Q: What does r2SCAN give for Hf2 N3 Zn3 Zr16 (P-1) (distant dopant pair)?
A: The near-Fermi-level density of states (DOS, window half-width ≈ 0.4 eV) is 0.760 states/eV per atom and the energy of the pair relative to the two isolated defects is 0.009 eV.

Task: estimate the r2SCAN result for LuRhO3 (Pnma).
Answer: E_hull 0.0 meV/atom, atomization energy per atom 6.07 eV per atom and density 9.79 g/cm3

Q: What does the study of doping limits (r²SCAN, against HSE06's band edges) give for BaSi(PO4)2 (C2/m)?
A: The n-type doping limit below the conduction band minimum is 2.66 eV and the p-type doping limit relative to the valence band maximum is 0.76 eV.

Q: What does r²SCAN+rVV10 give for Cl8 Pd1 Zn2 (C2/m)?
A: The E_hull is 66 meV/atom, the atomization energy per atom is 2.66 eV per atom and the density is 3.28 g/cm3.

Q: What does rev-vdW-DF2 give for a two-dimensional (2D) nanosheet of At1 La1 O1 (P4/nmm) (1L)?
A: The surface ionization energy is 6.1 eV.

Task: estimate the r2SCAN result for a (20-1) slab of θ-aluminum oxide (Al-terminated, with O beneath).
Answer: surface energy 1.4 J m-2
As measured, Al2O3 (phase not stated) has a mean surface energy of 0.905 J/m² (face).

Q: What does r2SCAN give for hexagonal Mn3Ge (P63/mmc)?
A: The Ge quadrupolar coupling constant CQ (absolute value) is 4.93 MHz and the highest nuclear quadrupole resonance frequency of germanium is 0.752 MHz.

Task: estimate the r²SCAN+rVV10 result for amorphous 30.7In2O3–39.2SnO2–30.1ZrO2 (mol%) (remark: a learned potential made the glass).
Answer: average Z*(In) 3.37 e, average Z*(O) -2.25 e, average Z*(Sn) 4.14 e and average Z*(Zr) 5.01 e

Task: estimate the r²SCAN+U result for La2 Ni1 O6 Rh1 (C2/m).
Answer: Fermi-level DOS projected onto La 5d orbitals (per eV per La atom) 0.017, Fermi-level DOS projected onto La 4f orbitals (per eV per La atom) 0.004, Fermi-level DOS projected onto Ni 3d orbitals (per eV per Ni atom) 0.027, Fermi-level DOS projected onto Rh 4d orbitals (per eV per Rh atom) 0.43 and Fermi-level DOS projected onto O 2p orbitals (per eV per O atom) 0.045

Q: What does r²SCAN+U give for KZnMoF6 (Imma)?
A: The nearest-neighbour Zn–F distance is 1.92 Å, the nearest-neighbour Mo–F distance is 2.06 Å and the nearest-neighbour K–F distance is 2.62 Å.

Task: estimate the r²SCAN with spin–orbit coupling result for holes in BaSn2S3 (P21/m).
Answer: thermoelectric power at 600 K and a carrier density of 1e+18 cm⁻³ 559 μV K⁻¹, thermoelectric power at 600 K and a carrier density of 1e+19 cm⁻³ 362 μV K⁻¹ and thermoelectric power at 600 K and a carrier density of 1e+20 cm⁻³ 173 μV K⁻¹

Q: What does HSE06 give for Co1 O4 Pu1 (Cmmm)?
A: The maximum absolute site-projected moment within Co spheres is 3.01 μB, the maximum absolute site-projected moment within Pu spheres is 2.46 μB and the maximum absolute site-projected moment within O spheres is 0.26 μB.

Task: estimate the HSE06 result for a (101) slab of bismuth selenobromide (BiSeBr) (Pnma) (Br-terminated, with Br and Bi beneath, from the bulk band edges).
Answer: surface ionization energy 6.5 eV

Task: estimate the r²SCAN+rVV10 result for K1 Nd1 Te4 (P4/nbm) (remark: without LO-TO splitting).
Answer: ω_max(Γ) 181 cm⁻¹

Q: What does r2SCAN give for In1 Ir2 O6 (P21/m)?
A: The magnitude of ms(Ir) with SOC is 0.16 μB.

Task: estimate the r2SCAN result for Ta2FePt6 (C2/m).
Answer: mean atomic volume 15 Å³ per atom